According to r²SCAN+rVV10 with HSE06 band edges, VB2(10-11) (P6/mmm)/Li3Sb(111) (Fm-3m) (remark: this method failed a lab check: a barrier's change between two metals on one substrate) has an electron barrier height of 0.813 eV and a hole barrier height of 0.216 eV.